Computed values

[r2SCAN] AlGa3O8Zn2 (R-3m): unit cell volume (hexagonal axes, 42 atoms) = 423.8 Å³
[r²SCAN+U] almandine (Al2Fe3O12Si3): unit cell volume (160 atoms) = 1536 Å³
[PET-OMat-S (machine-learned potential)] ordered Ge0.5Si2.5C (R3m): unit cell volume (hexagonal axes, 24 atoms) = 363.0 Å³
[rev-vdW-DF2] Ca2CoO2Cl2 (I4/mmm): unit cell volume = 219.6 Å³, number of formula units Z = 2
[PBEsol] TiNbCu4 (F-43m): unit cell volume (24 atoms) = 317.9 Å³
[PBEsol] Rb2SiSe3 (P-1): unit cell volume = 395.3 Å³, number of formula units Z = 2
[vdW-DF2] silicon (Si) (Ia-3): unit cell volume (16 atoms) = 325.0 Å³
[r2SCAN] AgBaF6 (R-3m): unit cell volume (hexagonal axes) = 355.0 Å³, number of formula units Z = 3, volume per atom = 14.79 Å³
[r²SCAN+U] CdMoO6U (P42nm): unit cell volume = 239.6 Å³, number of formula units Z = 2, volume per atom = 13.31 Å³
[PBEsol+U] sodium hexafluorotitanate (Na2TiF6) (P-31m): unit cell volume = 117.0 Å³, number of formula units Z = 1, volume per atom = 13.00 Å³
[PET-OMat-S+D3(BJ) (machine-learned potential)] 1T-hafnium diselenide (P-3m1): unit cell volume = 72.81 Å³, number of formula units Z = 1
[WC] CaCs2I4 (I4/mmm): unit cell volume = 686.6 Å³, number of atoms in the cell = 14, volume per atom = 49.05 Å³